DFT results

PBEsol+DMFT predicts that CaFeIrP$_2$ (100) [I$\bar{4}$m2] (slab thickness = 3.9 Å) (remark: doubtful: the cells may differ in a second way, such as a distortion that only some of them made, so their differences needn't come from the stated change) has a long-time d-shell moment in the paramagnet (maximum over sites) of 1.745 μB, a max. d-shell μ$_{inst}$ of 2.195 μB and a mass enhancement m*/m of 4.217.
HSE12 gives AlB$_2$P$_2$As (100) [I$\bar{4}$m2] (slab thickness = 8.6 Å) a theoretical energy gap of 0.21 eV.
In the lab, CsBH4 (phase not stated) shows a density of 2.404 g/cm³ (cubic). r2SCAN predicts that cesium tetrahydroborate (CsBH$_4$) [P4$_2$/nmc] has an energy above the convex hull of 0.0 meV/atom, an energy of cohesion of 3.16 eV per atom and a crystallographic density D$_x$ of 2.49 g/cm3.
r2SCAN predicts that BaSrPd$_4$ [F$\bar{4}$3m] has a CIE L* of 79, a CIELAB a* of -9, a b* coordinate in CIELAB colour space of 13 and a metric chroma C*$_{ab}$ of 15.
r²SCAN with HSE06 band edges predicts that N on O's site in SrBi6O4(PO4)4 [P-1] (site 2i at 0.32 0.91 0.9) (remark: further charges may be stable) has a no-phonon line energy for electron trapping by the defect in charge state 0 of 3.48 eV, a reorganization energy for electron capture by the q = 0 defect of 1.15 eV, a mean phonon energy E$_{ph}$ for capture of an electron by the 0 charge state of 44 meV, a lower bound on the HR factor for electron capture at charge 0 of 26.3, a classical nonradiative multiphonon (NMP) barrier for electron capture in charge state 0 of 1.19 eV and a PL band maximum ħω_max for radiative capture of a CBM electron in charge state 0 of 2.34 eV.
HSE06 gives ZrPtCu$_2$ [P4/mmm] a lowest optical phonon frequency at Γ (imaginary shown as negative) of 59.51 cm^-1.
r2SCAN predicts that Zr$_2$AuAl [P4/mmm] has a Zr-4d N(E$_F$) per eV per Zr atom of 1.30, an Au-5d N(E$_F$) per eV per Au atom of 0.11 and an Al-3p N(E$_F$) per eV per Al atom of 0.19.
r²SCAN+rVV10 predicts that a Sb(0001)/ZrC(110) stack has an interlayer distance at the interface of 1.87 angstrom.
r2SCAN predicts that La$_2$MgZn$_4$Si$_3$ [P$\bar{4}$m2] has a reflectivity (450 nm) of 54 %, a reflectivity (550 nm) of 53 %, a reflectivity (633 nm) of 50 % and a reflectivity (650 nm) of 50 %.
r²SCAN shifted to the HSE06 gap predicts that KLu2F7 [Cmmm] has a direct absorption onset at α = 1 μm⁻¹ of 8.84 eV, a theoretical onset energy in excess of the band gap E$_g$ of 0.22 eV, a direct absorption onset at α = 10 μm⁻¹ of 10.56 eV, an absorption coefficient at 589 nm from direct transitions of 0.00 per μm and a theoretical maximum power conversion efficiency of a 0.5 μm thick solar cell from direct absorption of 0.0 %.
r²SCAN+rVV10 shifted to the HSE06 gap gives La(OH)Br2 [P21/m] a n$_∞$ of 1.95, an optical dielectric constant of 3.79, a n(589 nm) of 1.99, a long-wavelength Δn of 0.023, a refractive-index anisotropy at 589 nm of 0.022 and an Abbe number (ν$_d$) of 34.
r²SCAN+rVV10 shifted to the HSE06 gap predicts that K$_2$NaPaTe$_4$ [P2/m] has a theoretical onset energy in excess of the band gap E$_g$ of 0.23 eV, a direct absorption onset at α = 10 μm⁻¹ of 2.09 eV, an absorption coefficient at 589 nm from direct transitions of 11 per μm and a theoretical maximum power conversion efficiency of a 0.5 μm thick solar cell from direct absorption of 21.9 %.
HSE06 gives C$_{14}$H$_{28}$CoN$_2$O$_{12}$ [P$\bar{1}$] a theoretical energy gap of 4.13 eV.
r2SCAN predicts that ZrTaRh$_2$ [Amm2] has an average Zr Bader charge of 1.63 e, an average Ta Bader charge of 1.27 e and an average Rh Bader charge of -1.45 e.
r²SCAN+rVV10 shifted to the HSE06 gap predicts that Y$_2$CClF [P3m1] has a n$_∞$ of 2.46, an optical dielectric constant of 6.07, a n(589 nm) of 3.09, a long-wavelength Δn of 0.216, a refractive-index anisotropy at 589 nm of 0.822 and a direct absorption onset at α = 1 μm⁻¹ of 2.15 eV.
PET-OMat-S (machine-learned potential) predicts that CaSc$_3$N [Pm$\bar{3}$m] has a ΔH$_f$ of -0.46 eV per atom.